PBEsol gives Rb2LiBiCl6 [P4/mmm] a conventional cell volume of 302.2 Å³ and a number of atoms in the cell of 10.
r²SCAN+rVV10 gives SrCa2SnTe4 [P4/mmm] a unit cell volume (Z = 1) of 267.3 Å³.
r2SCAN gives La12Ni5Al [Immm] a unit cell volume of 1030 Å³ and a number of formula units Z of 2.
EAM (force field) gives hcp Ta [P63/mmc] (remark: doubtful: it relaxed to a cell whose proportions differ from the given one's by over 8%) a cell volume of 35.49 Å³ and a number of atoms in the cell of 2.